DFT results

| formula | symmetry | case | method | remark | result | experiment |
|---|---|---|---|---|---|---|
| NdOCl | P4/nmm | electrons | r2SCAN+SOC | - | maximum power factor per unit relaxation time (PF/τ) at 300 K 3.5 ×10¹⁰ W/(m K² s); maximum power factor per unit relaxation time (PF/τ) at 600 K 22 ×10¹⁰ W/(m K² s); maximum power factor per unit relaxation time (PF/τ) at 900 K 40 ×10¹⁰ W/(m K² s) | - |
| CaNi2Sn2 | I4/mmm | - | r2SCAN | - | imaginary dielectric function ε_2 (interband only) at 0.5 eV 43; imaginary dielectric function ε_2 (interband only) at 0.75 eV 25; imaginary dielectric function ε_2 (interband only) at 1 eV 13; imaginary dielectric function ε_2 (interband only) at 1.25 eV 11; imaginary dielectric function ε_2 (interband only) at 1.5 eV 8.3; imaginary dielectric function ε_2 (interband only) at 2 eV 8.7 | - |
| MgFeVP4O14 | P1 | - | HSE06 | - | calculated energy gap 2.99 eV | - |
| Bi5InLa2 | Cmmm | - | r2SCAN+rVV10 | - | principal component of the electric field gradient at the lanthanum site -2.09 ×10²¹ V/m²; La quadrupolar asymmetry parameter η_Q 0.12; La NQCC (absolute value) 10.4 MHz; position of the highest-frequency peak in the lanthanum NQR spectrum 2.23 MHz; principal component of the electric field gradient at the indium site 4.39 ×10²¹ V/m²; In quadrupolar asymmetry parameter η_Q 0.67 | - |
| Zn3Hg3S2Se4 | P3m1 | - | PBEsol | - | Hill shear modulus 19.43 GPa; VRH Young's modulus 52.58 GPa; elastic stiffness coefficient c11 83.19 GPa; elastic stiffness coefficient c12 46.94 GPa; elastic stiffness coefficient c13 41.78 GPa; elastic stiffness coefficient c33 111.1 GPa | - |
| Y6PtSb2 | P-62m | - | r2SCAN+rVV10 | - | second-order elastic constant C11 117 GPa; second-order elastic constant C12 49.0 GPa; second-order elastic constant C13 49.4 GPa; second-order elastic constant C33 105 GPa; second-order elastic constant C44 49.7 GPa | - |
| CdPuPN | R-3m | - | r2SCAN | - | density of states at the Fermi level 0.18 per eV per atom | - |
| C9H11N3O4 | P21 | - | r2SCAN+rVV10 | - | average net Bader charge per C atom 0.60 e; average net Bader charge per H atom 0.33 e; average net Bader charge per O atom -1.26 e; average net Bader charge per N atom -1.33 e | - |
| MgCu6Ge2 | P4/mmm | - | r2SCAN | - | reflectance dip wavelength 440 nm; reflectivity at the bottom of the spectral dip 54 % | - |
| HfGeTe4 | Cmc21 | calculated at 600 K | r2SCAN+rVV10 | - | ω at 50% κ_ph accumulation 31 cm⁻¹; ω at 90% κ_ph accumulation 72 cm⁻¹ | - |
| SnGa2MgO6 | R3 | p-type conduction | r2SCAN+SOC | - | thermoelectric power at 600 K and a carrier density of 1e+18 cm⁻³ 833 uV/K; thermoelectric power at 600 K and a carrier density of 1e+19 cm⁻³ 634 uV/K; thermoelectric power at 600 K and a carrier density of 1e+20 cm⁻³ 436 uV/K; thermoelectric power at 600 K and a carrier density of 1e+21 cm⁻³ 243 uV/K | - |
| zinc tin phosphide (ZnSnP2) | Pmc21 | - | r2SCAN | - | formation enthalpy -0.26 eV per atom | ZnSnP2 (I-42d): formation enthalpy -86.6 kJ/mol, or -0.224 eV/atom |
| AlIn2Sc3N6 | P2/m | - | PBEsol | - | transverse wave speed c_T in a polycrystalline solid 4.790 km/s; Debye temperature from elastic constants 705.6 K | - |
| amorphous hafnium zirconium oxide (Zr/(Hf+Zr) = 0.46) | - | - | r2SCAN+rVV10 | a learned potential made the glass; this method failed its lab check; its conductivities tend to be low | k_AF (T = 100 K) 0.421 W/(m·K); k_AF (T = 150 K) 0.594 W/(m·K); k_AF (T = 200 K) 0.722 W/(m·K); k_AF (T = 250 K) 0.814 W/(m·K); k_AF (T = 400 K) 0.960 W/(m·K); k_AF (T = 500 K) 1.00 W/(m·K) | - |
| Sr3TcO6 | P21/c | - | r2SCAN | - | (ρλ)_max (worst transport axis) 198 ×10⁻¹⁶ Ω m²; current spin polarization 100 % | - |
| scandium(III) telluride (Sc2Te3) | R-3 | (11-20) facet, 3.5-Å-thick slab | HSE06 | - | surface energy σ 0.60 J/m2 | - |